DFT results

* trigonal Al<sub>3</sub>P<sub>2</sub>As [P3m1, no. 156]: PET-MAD-S 1.6 (machine-learned potential) unit cell volume (Z = 1) 127.8 Å³, volume per atom 21.30 Å³
* tetragonal In<sub>2</sub>GaSb<sub>3</sub> [I-4m2, no. 119]: MACE-MPA-0 (machine-learned potential) unit cell volume (12 atoms) 407.0 Å³
* orthorhombic Nd<sub>3</sub>Ni<sub>2</sub>Ga<sub>9</sub> [Immm, no. 71]: DFT-PBE unit cell volume (Z = 2) 525.6 Å³, volume per atom 18.77 Å³
* hexagonal LiCaScF<sub>6</sub> [P-6, no. 174]: DFT-PBEsol unit cell volume (9 atoms) 95.33 Å³, volume per atom 10.59 Å³
* orthorhombic TiV<sub>2</sub>O<sub>4</sub> [Imma, no. 74]: DFT-PBEsol unit cell volume (Z = 4) 292.7 Å³
* trigonal NbTa<sub>5</sub>C<sub>6</sub> [P-3m1, no. 164]: PET-OMat-S (machine-learned potential) unit cell volume (Z = 1) 135.1 Å³, volume per atom 11.26 Å³
* rhombohedral ZnPtH<sub>6</sub> [R-3, no. 148]: mBEEF unit cell volume (hexagonal axes, 24 atoms) 217.2 Å³
* SrAgSn [P63/mmc]: DFT-r2SCAN unit cell volume (6 atoms) 173.4 Å³
* Be2Mg4Te3Se2S [Cm]: r2SCAN+D4 unit cell volume (24 atoms) 611.6 Å³
* zinc blende gallium antimonide: PET-MAD-S 1.6 (machine-learned potential) unit cell volume 231.3 Å³, number of atoms in the cell 8, volume per atom 28.92 Å³
* triclinic (NH<sub>4</sub>)<sub>2</sub>Ni(H<sub>2</sub>P<sub>2</sub>O<sub>7</sub>)<sub>2</sub>·2H<sub>2</sub>O [P-1, no. 2]: r2SCAN+U+rVV10 unit cell volume (39 atoms) 351.0 Å³
* tetragonal K<sub>2</sub>Mg<sub>2</sub>AsSb [P4mm, no. 99]: optPBE-vdW unit cell volume (6 atoms) 178.6 Å³, volume per atom 29.77 Å³
* orthorhombic PbGe<sub>3</sub>Si [Imm2, no. 44]: DFT-r2SCAN unit cell volume (Z = 4) 509.0 Å³, volume per atom 25.45 Å³
* rhombohedral silver nitrate [R3c, no. 161]: SevenNet-0 (machine-learned potential) unit cell volume (hexagonal axes) 414.9 Å³, number of atoms in the cell 30
* EuBCO (Ba<sub>2</sub>EuCu<sub>3</sub>O<sub>7</sub>): DFT-r2SCAN unit cell volume (13 atoms) 174.2 Å³, volume per atom 13.40 Å³
* hexagonal YRh<sub>3</sub>Ga<sub>2</sub> [P6/mmm, no. 191]: DFT-PBEsol unit cell volume 99.38 Å³, number of atoms in the cell 6, volume per atom 16.56 Å³